Computed values

We ran PBE+D3(BJ) on InTe (P6̄m2) and found that its volume of the unit cell (8 atoms) is 281.5 Å³ and its volume per atom is 35.19 Å³.
When Cs₂KScI₆ (Fm3̄m) is calculated with PBEsol, the volume of the unit cell is 1838 Å³ and the number of formula units Z is 4.
We ran PBEsol on In2BNAs2 (Cm) and found that its volume of the unit cell (Z = 2) is 220.1 Å³ and its volume per atom is 18.34 Å³.
When CsBi₄Te₆ (C2/m) is calculated with r²SCAN0, the volume of the unit cell (88 atoms) is 3328 Å³.
When Sn₂GeS₃ (P3̄m1) is calculated with SevenNet-l3i5 (machine-learned potential), the volume of the unit cell is 140.4 Å³, the number of atoms in the cell is 6 and the volume per atom is 23.40 Å³.
We ran MACE-MPA-0 (machine-learned potential) on NaLaPb2O6 (I-42m) and found that its volume of the unit cell (Z = 2) is 299.0 Å³.
We ran SevenNet-l3i5 (machine-learned potential) on GeSi₅C₅Sn (Pmm2) and found that its volume of the unit cell is 155.4 Å³, its number of formula units Z is 1 and its volume per atom is 12.95 Å³.
When MnFe2 (Cmcm) is calculated with PET-OMat-S (machine-learned potential), the volume of the unit cell is 123.0 Å³ and the number of atoms in the cell is 12.
We ran PBEsol on Ba₃Dy₂P₄S₁₆ (Pbcn) and found that its volume of the unit cell is 2410 Å³ and its number of atoms in the cell is 100.
We ran r2SCAN on TiOs₂Be₂ (I4/mmm) and found that its volume of the unit cell is 120.7 Å³ and its number of formula units Z is 2.
When AgSn₄ (Ccce) is calculated with HSE06, the volume of the unit cell (20 atoms) is 512.8 Å³.
We ran r2SCAN on Ba2HfGeO6 (Fm-3m) and found that its volume of the unit cell is 524.0 Å³ and its number of atoms in the cell is 40.